DFT results

We ran BEEF-vdW on tetragonal In2Ir2Sr [I4/mmm, tetragonal] and found that its volume of the conventional unit cell is 234.4 Å³ and its number of atoms in the cell is 10. When Nb3VS6Se2 [P3m1] is calculated with rVV10, the volume of the conventional unit cell is 244.1 Å³ and the number of formula units Z is 1. We ran r²SCAN on tetragonal Al5Ni2Ti [P4/mmm, tetragonal] and found that its volume of the conventional unit cell is 109.8 Å³ and its number of atoms in the cell is 8. We ran r2SCAN+rVV10 on tetragonal Sb4Sc2V3 [I4/mmm, tetragonal] and found that its volume of the conventional unit cell is 370.1 Å³, its number of formula units Z is 2 and its volume per atom is 20.56 Å³. We ran PBE+U on FeHg3OF6 [P63mc] and found that its volume of the conventional unit cell is 335.1 Å³ and its number of formula units Z is 2. When tetragonal Al2BLaTc2 [P4/mmm, tetragonal] is calculated with r²SCAN, the volume of the conventional unit cell is 104.1 Å³, the number of formula units Z is 1 and the volume per atom is 17.35 Å³. We ran r²SCAN on cubic LaSb3SnY3 [Pm-3m, cubic] and found that its volume of the conventional unit cell (8 atoms) is 251.6 Å³. We ran r2SCAN+U on rhombohedral F8Li2Mn3 [R-3m, rhombohedral] and found that its volume of the conventional unit cell (hexagonal axes, 39 atoms) is 480.9 Å³. When monoclinic AuI4O12Rb [C2, monoclinic] is calculated with r²SCAN, the volume of the conventional unit cell is 601.9 Å³ and the number of atoms in the cell is 36. We ran r²SCAN on orthorhombic Fe3Mo [Cmcm, orthorhombic] (remark: doubtful) and found that its volume of the conventional unit cell (16 atoms) is 201.9 Å³. We ran PBEsol on cubic AgAl [Pm-3m, cubic] and found that its volume of the conventional unit cell is 32.39 Å³, its number of atoms in the cell is 2 and its volume per atom is 16.19 Å³. When trigonal Al6As7BiIn2 [P3m1, trigonal] is calculated with r²SCAN, the volume of the conventional unit cell (16 atoms) is 402.7 Å³ and the volume per atom is 25.17 Å³. We ran PBEsol on Mn3Ge [P63/mmc] and found that its volume of the conventional unit cell (8 atoms) is 91.98 Å³. When GdY2As2 [R-3m] is calculated with r²SCAN, the volume of the conventional unit cell (hexagonal axes, 15 atoms) is 423.0 Å³. When monoclinic Nb2Ni3 [C2/m, monoclinic] is calculated with HSE06, the volume of the conventional unit cell (10 atoms) is 133.4 Å³. We ran SevenNet-l3i5 (machine-learned potential) on rhombohedral CuCrS2 (copper chromium disulfide) [R3m, rhombohedral] and found that its volume of the conventional unit cell (hexagonal axes, Z = 3) is 197.3 Å³.